Computed values

We ran DFT (r2SCAN) on rhombohedral GaCrMoTe4 [No. 160] and found that its formation enthalpy is -0.32 eV atom⁻¹.
We ran DFT (r2SCAN) on orthorhombic Cs2C3HO3N3·2H2O [No. 44] and found that its electric field gradient (EFG) Vzz at cesium nuclei is 2.88 ×10²¹ V/m², its asymmetry parameter of the electric field gradient at Cs is 0.52, its magnitude of the Cs quadrupole coupling constant is 0.239 MHz and its highest nuclear quadrupole resonance frequency of cesium is 0.050 MHz.
When monoclinic LiPSeS2 [No. 12] is calculated with DFT (r2SCAN), the electric field gradient (EFG) Vzz at selenium nuclei is -48.9 ×10²¹ V/m² and the asymmetry parameter of the electric field gradient at Se is 0.50.
We ran DFT-PBEsol on the (010) surface of Hf2Co4Ga3 [C2/m] (6.4 Å film) (remark: doubtful) and found that its net magnetization is 0.05 μ_B/atom.
When La3Mg2Sb3O14 [R-3m] is calculated with hybrid DFT (HSE06), the electronic part of the relative permittivity (εel) is 3.73, the index of refraction (n) is 1.93, the birefringence is 0.001, the reflectance R (hν < Eg) is 0.101 and the electronic polarizability volume is 32.7 Å³ per formula unit.
We ran r2SCAN with HSE06 band edges on a Nd substitutional on Ba in trigonal BaMg5As4 [No. 164] (at the defect's most favorable μ limit) and found that its formation energy in the +1 charge state with the Fermi level at the valence band maximum is -0.83 eV and its formation energy in the 0 charge state with the Fermi level at the valence band maximum is 0.53 eV.
When tetragonal La3RuTe2 [No. 139] is calculated with r2SCAN+rVV10, the unscreened plasma energy of the conduction electrons is 2.82 eV, the minimum unscreened ħω_p over polarizations is 1.17 eV, the lowest volume plasmon energy Ep is 10.80 eV, the solar absorptance of an opaque sample is 64 %, the luminous transmittance of a 10 nm thick film is 49 % and the hyperbolic bandwidth is 0.16 eV.
When the (0001) face of hexagonal Mg2Mn3O8 [No. 186] is calculated with DFT (r2SCAN) (remark: may be polar), the E_surf is 1.09 J/m².
When melt-quenched amorphous AsTeSe (atomic ratio As:Te:Se = 49:40:11) is calculated with r2SCAN+rVV10 (remark: a learned potential made the glass), the constant-volume specific heat (harmonic approximation, 100 K) is 0.195 J/g·K, the constant-volume specific heat (harmonic approximation, 150 K) is 0.225 J/g·K, the constant-volume specific heat (harmonic approximation, 200 K) is 0.238 J/g·K, the constant-volume specific heat (harmonic approximation, 250 K) is 0.245 J/g·K, the constant-volume specific heat (harmonic approximation, 300 K) is 0.249 J/g·K and the constant-volume specific heat (harmonic approximation, 400 K) is 0.253 J/g·K.
We ran r2SCAN+rVV10 on monoclinic CsHgI3 [No. 12] and found that its Cs 5p electron count per atom (filled states) is 6.0, its centroid of the occupied Cs 5p PDOS (E_VBM = 0) is -7.54 eV, its Hg 5d electron count per atom (filled states) is 10, its centroid of the occupied Hg 5d PDOS (E_VBM = 0) is -6.14 eV, its I 5p electron count per atom (filled states) is 5.5 and its centroid of the occupied I 5p PDOS (E_VBM = 0) is -1.24 eV.
When TaNbS [P4mm] is calculated with HSE06+D3(BJ), the calculated energy band gap is 0.00 eV.
We ran DFT (r2SCAN) on orthorhombic Ti4Zn3Al [No. 47] and found that its largest atomic magnetic moment is 0.81 μ_B, its magnetization is 0.00 T, its abs(P(EF)) is 0.00 % and its energy gain of the FM state over the most stable alternative spin configuration is -7 meV per magnetic atom.
We ran DFT (r2SCAN) on triclinic bismuth magnesium titanate [No. 1] (remark: signs depend on the cell's orientation) and found that its Pockels tensor component r11 is -18.6 pm/V, its Pockels tensor component r22 is -16.7 pm/V, its Pockels tensor component r12 is 10.4 pm/V, its Pockels tensor component r62 is -5.75 pm/V, its Pockels tensor component r51 is 5.46 pm/V and its Pockels tensor component r33 is 3.54 pm/V.
When orthorhombic bismuth tantalate is calculated with DFT (r2SCAN), the ρ is 9.06 g/cm^3, the formation energy ΔEcp relative to the most competing phases is -32 meV per atom and the E_coh per atom is 6.03 eV atom⁻¹. Experimentally, BiTaO4 (phase not stated) has a density of 9.149 g/cm³ (from XRD lattice parameters).
When triclinic C9H8ClNO3 [No. 2] is calculated with rVV10, the electron band mass is 3.10 m_e.
We ran DFT (r2SCAN) on monoclinic dichromium nitride [No. 13] and found that its net magnetization is 0.00 μ_B/atom.
We ran DFT (r2SCAN) on monoclinic CdGa2Se2S2 [No. 5] and found that its net magnetization is 0.00 μ_B/atom.
We ran DFT (r2SCAN) on hexagonal Mg3NiGa3Ge2 [No. 189] and found that its λ at the reflectance dip is 440 nm and its dip reflectance is 58 %.
When Hf2AlSi3 [Amm2] is calculated with DFT (r2SCAN), the formation enthalpy is -0.56 eV atom⁻¹.
We ran DFT (r2SCAN) on PtGe2 [Cmce] and found that its N(EF) with SOC is 0.31 per eV per atom.
We ran hybrid DFT (HSE06) on Pd substituting for Al in rhombohedral BiAlO3 [R3c] (1 in 8) and found that its calculated largest eigenvalue gap in the neighborhood of the Fermi level is 2.582 eV, its calculated E_gap (HOMO-LUMO) is 2.582 eV, its net μ_spin per cell is 1 μ_B and its highest spin magnetic moment among all atomic sites is 0.622 μ_B.
We ran r2SCAN with HSE06 band edges on Sb on Sn's site in ilmenite-type ZnSnO3 [R-3] (in the growth that favours it most) and found that its formation energy in the +1 charge state with the Fermi level at the valence band maximum is -3.21 eV.
When monoclinic Sc4RuBi [No. 15] is calculated with DFT (r2SCAN), the N(EF) with SOC is 0.78 per eV per atom.
We ran hybrid DFT (HSE06) on the Te–Si complex (Te_As–Si_Ga) in gallium arsenide and found that its net magnetic moment of the defect with charge +2 is 0 μ_B and its net magnetic moment of the defect with charge 0 is 0 μ_B.
When tetragonal Si3CGe2 [No. 119] is calculated with DFT (LDA), the formation enthalpy is 0.27 eV atom⁻¹.
We ran DFT (r2SCAN) on trigonal MgRu2O6 [No. 150] and found that its cell volume per atom is 10.1 Å³ per atom.
When monoclinic NaErO2 [No. 15] is calculated with DFT (r2SCAN), the rigidity modulus is 71.0 GPa, the elastic modulus (E) is 175 GPa, the Poisson ratio is 0.23, the ρ is 7.03 g/cm^3, the bulk modulus under hydrostatic loading is 103 GPa and the universal anisotropy is 0.53.
When a disordered solid solution of CuGaTeSe [No. 122] is calculated with r2SCAN+rVV10, the cell volume per atom is 24.1 Å³ per atom.
When AgAl3Sb2Te2 [P-4m2] (temperature: 300) is calculated with hybrid DFT (HSE06), the κL along the highest-κL direction (BTE, HSE06, 300 K) is 5.31 W/m-K, the average isotopically pure lattice thermal conductivity at 300 K (BTE, HSE06) is 4.23 W/m-K, the HSE06-BTE ratio of four-phonon to total scattering for heat-conducting modes at T = 300 K is 21.8 %, the phonon mean free path at which the normalized cumulative κL reaches 0.5 (BTE with HSE06, T = 300 K) is 37.6 nm, the a-axis lattice thermal conductivity at 300 K (BTE, HSE06) is 5.31 W/m-K and the κL along b at 300 K (BTE, HSE06) is 5.31 W/m-K.
We ran DFT-PBEsol on trigonal RbScTe2 [No. 164] and found that its Debye temperature (elastic) is 203.0 K.
We ran DFT (r2SCAN) on tetragonal Sc2PtCu [No. 123] and found that its average Sc Bader charge is 1.59 e, its average Pt Bader charge is -2.04 e and its average Cu Bader charge is -1.15 e.
When triclinic Cu3AuF8 [No. 2] is calculated with DFT (r2SCAN), the shortest Cu–F bond length is 1.87 Å and the shortest Au–F bond length is 2.06 Å.